Calculated properties

Ti4SnC2Sb [P-6m2] by r2SCAN → interband ε2 (0.5 eV) 52, interband ε2 (0.75 eV) 49, interband ε2 (1 eV) 34, interband ε2 (1.25 eV) 25, interband ε2 (1.5 eV) 20, interband ε2 (2 eV) 15
MoSi2-type Ti2Zn [I4/mmm] by SOGGA → volume 16 Å³/atom
LaMgSi [I4/mmm, tetragonal] by r2SCAN → formation energy -0.6 eV/atom
CsBiZnTe₃ [Cmcm, orthorhombic], temperature: 300 K by r2SCAN+rVV10 → lattice thermal conductivity (a) 1.3 W/(m K), lattice thermal conductivity (b) 0.39 W/(m K), lattice thermal conductivity (c) 1.0 W/(m K)